Computed values

formula, space group, method, result
Pd15PtSn4, P4/mmm, r2SCAN, energy above hull 14 meV/atom; cohesive energy 4.41 eV/atom; states at Fermi level 0.36 per eV per atom; unenhanced Sommerfeld coefficient 17.0 mJ/(mol K²); density 11.91 g/cm³; formation energy with spin-orbit coupling -0.393 eV/atom
triclinic LaPd6Sb3, "P1, no. 1", r2SCAN, energy above hull 121 meV/atom; cohesive energy 4.20 eV/atom; states at Fermi level 0.45 per eV per atom; unenhanced Sommerfeld coefficient 10.6 mJ/(mol K²); density 9.60 g/cm³; formation energy with spin-orbit coupling -0.578 eV/atom
NbRuRh2H, P4/mmm, r2SCAN, energy above hull 0.0 meV/atom; cohesive energy 5.57 eV/atom; states at Fermi level 0.36 per eV per atom; unenhanced Sommerfeld coefficient 4.20 mJ/(mol K²); density 11.11 g/cm³
tetragonal La2MgZn3In4, "P-4m2, no. 115", r2SCAN, energy above hull 23 meV/atom; cohesive energy 2.84 eV/atom; states at Fermi level 0.30 per eV per atom; unenhanced Sommerfeld coefficient 7.0 mJ/(mol K²); density 6.73 g/cm³